Calculated properties

Q: What does PBE give for orthorhombic LiNi3B2 in Cccm, orthorhombic?
A: The unit cell volume is 235.7 Å³, the number of atoms in the cell is 24 and the volume per atom is 9.820 Å³.

Q: What does r²SCAN give for monoclinic MgCd2ZnTe4 in Cm, monoclinic?
A: The unit cell volume (16 atoms) is 531.1 Å³ and the volume per atom is 33.19 Å³.

Task: estimate the HSEsol+SOC result for orthorhombic CaAg3Ga2 in Cmmm, orthorhombic.
Answer: unit cell volume 229.2 Å³ and number of formula units Z 2

Task: estimate the rVV10 result for triclinic C7H5Br2NO2 in P-1, triclinic.
Answer: unit cell volume 406.9 Å³, number of atoms in the cell 34 and volume per atom 11.97 Å³

Q: What does PBE give for RuGe in Pm-3m?
A: The unit cell volume (2 atoms) is 27.96 Å³.

Q: What does r²SCAN give for monoclinic CdC2N2S2 in C2/c, monoclinic?
A: The unit cell volume is 531.5 Å³ and the number of formula units Z is 4.

Task: estimate the r²SCAN result for monoclinic ZnWO4 in P2/c, monoclinic.
Answer: unit cell volume (12 atoms) 132.4 Å³

Q: What does PBEsol give for tetragonal ZnCdTe2 in P-4m2, tetragonal?
A: The unit cell volume is 123.9 Å³ and the number of formula units Z is 1.

Task: estimate the PBEsol+D3(BJ) result for tetragonal Zn2SnSiP4 in I-4, tetragonal.
Answer: unit cell volume 318.8 Å³ and number of atoms in the cell 16

Task: estimate the MACE-MPA-0+D3(BJ) (machine-learned potential) result for trigonal InGa5Bi6 in P3m1, trigonal.
Answer: unit cell volume 387.0 Å³, number of formula units Z 1 and volume per atom 32.25 Å³

Q: What does r²SCAN+rVV10 give for USnTe in P4/nmm?
A: The unit cell volume (6 atoms) is 170.0 Å³.

Q: What does r²SCAN+rVV10 give for ottemannite Sn2S3?
A: The unit cell volume (20 atoms) is 475.0 Å³ and the volume per atom is 23.75 Å³.

Q: What does PBEsol give for orthorhombic AuGa in Pnma, orthorhombic?
A: The unit cell volume (Z = 4) is 139.0 Å³ and the volume per atom is 17.38 Å³.

Task: estimate the r²SCAN result for orthorhombic Li2Si3B2O10 in Fdd2, orthorhombic.
Answer: unit cell volume 1367 Å³ and number of atoms in the cell 136

Task: estimate the r²SCAN+rVV10 result for monoclinic Sc2ClF5 in P2/m, monoclinic.
Answer: unit cell volume 287.0 Å³, number of formula units Z 2 and volume per atom 17.94 Å³

Task: estimate the r²SCAN+SOC result for hexagonal ZrAuPb in P-6m2, hexagonal.
Answer: unit cell volume (Z = 2) 130.5 Å³

Task: estimate the SevenNet-0 (machine-learned potential) result for Ba2YAgO4 in P4/mmm.
Answer: unit cell volume 168.0 Å³ and number of formula units Z 1

Task: estimate the LDA result for trigonal In3AsSb2 in P3m1, trigonal.
Answer: unit cell volume 187.3 Å³, number of formula units Z 1 and volume per atom 31.22 Å³

Task: estimate the PBE result for orthorhombic ZrPtSi in Pnma, orthorhombic.
Answer: unit cell volume (12 atoms) 198.6 Å³

Q: What does rVV10 give for Zr2Br5Cl in Amm2?
A: The unit cell volume (16 atoms) is 481.3 Å³ and the volume per atom is 30.08 Å³.

Task: estimate the r²SCAN result for monoclinic Ir in C2/m, monoclinic.
Answer: unit cell volume 495.0 Å³, number of atoms in the cell 32 and volume per atom 15.47 Å³

Task: estimate the PBEsol result for orthorhombic In2GaSb3 in Imm2, orthorhombic.
Answer: unit cell volume (12 atoms) 389.9 Å³ and volume per atom 32.49 Å³

Q: What does PET-OMat-S (machine-learned potential) give for CrMnTe2 in Pnnm?
A: The unit cell volume (Z = 2) is 186.4 Å³ and the volume per atom is 23.30 Å³.

Q: What does r²SCAN give for hexagonal Ti4AlC3 in P63/mmc, hexagonal?
A: The unit cell volume (16 atoms) is 192.8 Å³.